## BiNb₃O₉ (space group P2₁/m), free carriers (electrons)
r²SCAN + spin-orbit coupling results
Seebeck coefficient at 900 K and a carrier concentration of 1e+18 cm⁻³: -751 uV/K
Seebeck coefficient at 900 K and a carrier concentration of 1e+19 cm⁻³: -553 uV/K
Seebeck coefficient at 900 K and a carrier concentration of 1e+20 cm⁻³: -356 uV/K
Seebeck coefficient at 900 K and a carrier concentration of 1e+21 cm⁻³: -165 uV/K

## SrAl2Si2O8 (space group P-3c1), holes
HSE06 + spin-orbit coupling results
Seebeck coefficient at 900 K and a carrier concentration of 1e+18 cm⁻³: 802 uV/K
Seebeck coefficient at 900 K and a carrier concentration of 1e+19 cm⁻³: 604 uV/K
Seebeck coefficient at 900 K and a carrier concentration of 1e+20 cm⁻³: 406 uV/K
Seebeck coefficient at 900 K and a carrier concentration of 1e+21 cm⁻³: 210 uV/K

## CdIn2SiAs4 (space group I-42m), holes
r²SCAN + spin-orbit coupling results
remark: The undoped crystal's own electrons and holes change the coefficient by 10 μV/K or more up to 10¹⁹ per cm³ at 900 K, and the second set's often at heavier doping and lower temperature too. Those values hang on the gap, and on giving electrons and holes the same relaxation time. r2SCAN usually makes a gap too narrow. HSE06 gives these bands a gap of 0.94 eV
Seebeck coefficient at 900 K and a carrier concentration of 1e+18 cm⁻³: 170 uV/K
Seebeck coefficient at 900 K and a carrier concentration of 1e+19 cm⁻³: 463 uV/K
Seebeck coefficient at 900 K and a carrier concentration of 1e+20 cm⁻³: 283 uV/K
Seebeck coefficient at 900 K and a carrier concentration of 1e+21 cm⁻³: 125 uV/K

## perovskite SrGeO₃, free carriers (electrons)
HSE06 + spin-orbit coupling results
Seebeck coefficient at 900 K and a carrier concentration of 1e+18 cm⁻³: -431 uV/K
Seebeck coefficient at 900 K and a carrier concentration of 1e+19 cm⁻³: -239 uV/K
Seebeck coefficient at 900 K and a carrier concentration of 1e+20 cm⁻³: -86 uV/K

## KNaS (space group Pnma), free carriers (electrons)
r²SCAN + spin-orbit coupling results
Seebeck coefficient at 900 K and a carrier concentration of 1e+18 cm⁻³: -489 uV/K
Seebeck coefficient at 900 K and a carrier concentration of 1e+19 cm⁻³: -294 uV/K
Seebeck coefficient at 900 K and a carrier concentration of 1e+20 cm⁻³: -122 uV/K

## In₂O(AsO₄) (space group P1̄), free carriers (electrons)
r²SCAN + spin-orbit coupling results
Seebeck coefficient at 900 K and a carrier concentration of 1e+18 cm⁻³: -627 uV/K
Seebeck coefficient at 900 K and a carrier concentration of 1e+19 cm⁻³: -429 uV/K
Seebeck coefficient at 900 K and a carrier concentration of 1e+20 cm⁻³: -235 uV/K
Seebeck coefficient at 900 K and a carrier concentration of 1e+21 cm⁻³: -75 uV/K

## Si₂BAs (space group I4̄2d), p-type transport
HSE06 + spin-orbit coupling results
Seebeck coefficient at 900 K and a carrier concentration of 1e+18 cm⁻³: 93 uV/K
Seebeck coefficient at 900 K and a carrier concentration of 1e+19 cm⁻³: 403 uV/K
Seebeck coefficient at 900 K and a carrier concentration of 1e+20 cm⁻³: 264 uV/K
Seebeck coefficient at 900 K and a carrier concentration of 1e+21 cm⁻³: 109 uV/K

## NbS₂Br₂ (space group P1̄), p-type transport
r²SCAN + spin-orbit coupling results
Seebeck coefficient at 900 K and a carrier concentration of 1e+18 cm⁻³: 755 uV/K
Seebeck coefficient at 900 K and a carrier concentration of 1e+19 cm⁻³: 558 uV/K
Seebeck coefficient at 900 K and a carrier concentration of 1e+20 cm⁻³: 359 uV/K
Seebeck coefficient at 900 K and a carrier concentration of 1e+21 cm⁻³: 155 uV/K

## ZnGa₄As₄S (space group R3m), free carriers (electrons)
r²SCAN + spin-orbit coupling results
Seebeck coefficient at 900 K and a carrier concentration of 1e+18 cm⁻³: -389 uV/K
Seebeck coefficient at 900 K and a carrier concentration of 1e+19 cm⁻³: -232 uV/K
Seebeck coefficient at 900 K and a carrier concentration of 1e+20 cm⁻³: -159 uV/K

## MgHg2CdS4 (space group I-42m), electrons
HSE06 + spin-orbit coupling results
Seebeck coefficient at 900 K and a carrier concentration of 1e+18 cm⁻³: -412 uV/K
Seebeck coefficient at 900 K and a carrier concentration of 1e+19 cm⁻³: -222 uV/K
Seebeck coefficient at 900 K and a carrier concentration of 1e+20 cm⁻³: -80 uV/K

## Cu3PSe4 (space group I-42m), holes
HSE06 + spin-orbit coupling results
Seebeck coefficient at 900 K and a carrier concentration of 1e+18 cm⁻³: 477 uV/K
Seebeck coefficient at 900 K and a carrier concentration of 1e+19 cm⁻³: 498 uV/K
Seebeck coefficient at 900 K and a carrier concentration of 1e+20 cm⁻³: 309 uV/K
Seebeck coefficient at 900 K and a carrier concentration of 1e+21 cm⁻³: 150 uV/K

## SrCaMo2O8 (space group I-4m2), holes
HSE06 + spin-orbit coupling results
remark: The holes are so heavy that they may hop rather than move in bands, which the calculation assumes
Seebeck coefficient at 900 K and a carrier concentration of 1e+18 cm⁻³: 905 uV/K
Seebeck coefficient at 900 K and a carrier concentration of 1e+19 cm⁻³: 707 uV/K
Seebeck coefficient at 900 K and a carrier concentration of 1e+20 cm⁻³: 508 uV/K
Seebeck coefficient at 900 K and a carrier concentration of 1e+21 cm⁻³: 310 uV/K

## C₁₆H₂₄AgKN₄O₁₂ (space group I4/m), free carriers (electrons)
HSE06 + spin-orbit coupling results
remark: The electrons are so heavy that they may hop rather than move in bands, which the calculation assumes
Seebeck coefficient at 900 K and a carrier concentration of 1e+18 cm⁻³: -710 uV/K
Seebeck coefficient at 900 K and a carrier concentration of 1e+19 cm⁻³: -511 uV/K

## C4H10CuIN2 (space group C2/m), electrons
r²SCAN + spin-orbit coupling results
Seebeck coefficient at 900 K and a carrier concentration of 1e+18 cm⁻³: -601 uV/K
Seebeck coefficient at 900 K and a carrier concentration of 1e+19 cm⁻³: -403 uV/K
Seebeck coefficient at 900 K and a carrier concentration of 1e+20 cm⁻³: -215 uV/K
Seebeck coefficient at 900 K and a carrier concentration of 1e+21 cm⁻³: -81 uV/K

## ErH3 (space group P-3c1), electrons
r²SCAN + spin-orbit coupling results
remark: The undoped crystal's own electrons and holes change the coefficient by 10 μV/K or more up to 10¹⁹ per cm³ at 300 K, up to 10²⁰ at 600 K and up to 10²⁰ at 900 K, and the second set's often at heavier doping and lower temperature too. Those values, of which some even have their sign reversed, hang on the gap, and on giving electrons and holes the same relaxation time. r2SCAN can close a real gap. In the DFT code and without spin-orbit coupling, HSE06 gives these bands a gap of 0.15 eV
Seebeck coefficient at 900 K and a carrier concentration of 1e+18 cm⁻³: 9 uV/K
Seebeck coefficient at 900 K and a carrier concentration of 1e+19 cm⁻³: -3 uV/K
Seebeck coefficient at 900 K and a carrier concentration of 1e+20 cm⁻³: -86 uV/K

## La₄TiO₄Se₄ (space group C2/m), p-type transport
r²SCAN + spin-orbit coupling results
remark: The undoped crystal's own electrons and holes change the coefficient by 10 μV/K or more up to 10¹⁸ per cm³ at 600 K and up to 10¹⁹ at 900 K, and the second set's often at heavier doping and lower temperature too. Those values, of which some even have their sign reversed, hang on the gap, and on giving electrons and holes the same relaxation time. r2SCAN usually makes a gap too narrow. HSE06 gives these bands a gap of 1.42 eV
Seebeck coefficient at 900 K and a carrier concentration of 1e+18 cm⁻³: -172 uV/K
Seebeck coefficient at 900 K and a carrier concentration of 1e+19 cm⁻³: 253 uV/K
Seebeck coefficient at 900 K and a carrier concentration of 1e+20 cm⁻³: 343 uV/K
Seebeck coefficient at 900 K and a carrier concentration of 1e+21 cm⁻³: 153 uV/K